DFT results

We ran r²SCAN+D3(BJ) on Bi1 F12 Mg1 Sb1 [P1] (+3% biaxial strain in the (001) plane) and found that its lowest ω_opt(Γ) (< 0 if imaginary) is 70.04 1/cm.
We ran DFT-r2SCAN on uranium tetraboride [P4/mbm] and found that its 400–700 nm absorption cross section per volume of a sphere in water in the small-particle limit is 15 μm²/μm³ and its 700–1350 nm absorption cross section per volume of a sphere in water in the small-particle limit is 4.6 μm²/μm³.